orthorhombic YCoGe (space group Pnma, no. 62) was studied in DFT-PBEsol, where its magnetization M equals 0.0 Bohr magnetons per atom.
Within HSE06 + SOC, p-type conduction in monoclinic LaSbO4 (space group P21/c, no. 14) is found to have a largest ratio of power factor to scattering time at room temperature of 14 ×10¹⁰ W/(m K² s), a largest ratio of power factor to scattering time at 600 K of 25 ×10¹⁰ W/(m K² s) and a largest ratio of power factor to scattering time at 900 K of 26 ×10¹⁰ W/(m K² s).
A sheet of Ta3TeSeS4 was studied in rSCAN (remark: doubtful), where its electronic density of states near the Fermi level (within about 0.2 eV) equals 0.578 states/eV per atom.
Within r2SCAN+U, K3MoF8 (space group C2/c) is found to have an opposite-spin valence band edge below the VBM of 1.57 eV and a fully spin-polarised energy range at the bottom of the conduction band of 0.30 eV.